Calculations on BeGe₂O₅ (Pnnm, #58) with DFT-r2SCAN yield a cell volume (32 atoms) of 332.8 Å³.

Calculations on Cs₃YBr₆ (cesium yttrium bromide) (Fm3̄m, #225) with DFT (LDA) yield a cell volume (Z = 4) of 1678 Å³ and a volume per atom of 41.96 Å³.

With DFT-HSE06, we obtain for ordered Sr₀.₅Ca₁.₅Ag₃Ga (R3m, #160) a cell volume (hexagonal axes, 36 atoms) of 818.1 Å³.

With PET-OMAD-S (machine-learned potential), we obtain for ordered Li₂RhAl₀.₅Ga₀.₅ (P4̄m2, #115) a cell volume (8 atoms) of 103.7 Å³ and a volume per atom of 12.96 Å³.